DFT results

- trigonal BaMg2P2 [P-3m1, #164]: r²SCAN with spin–orbit coupling intrinsic Saa(900 K) -388 uV/K, undoped thermopower at 900 K with ∇T along c 457 uV/K